M08-HX gives P8SeS3 (Cm) a calculated VBM–CBM gap of 2.5 eV.
HSE06 predicts that CdGa4Sb4S (R3m) (+2.4% uniaxial strain along [11-20], other dimensions held) has a calculated VBM–CBM gap of 0.6 eV.
DD-RSH-CAM with spin-orbit coupling predicts that Y2O2(O2) (C2/m) has a calculated VBM–CBM gap of 7.3 eV.
HSE06 predicts that YMgScSe4 (Imma) has a calculated VBM–CBM gap of 2.1 eV.